Sc3AsSeS (P3m1) was studied in r2SCAN+rVV10, where its a* − b* equals 3.0.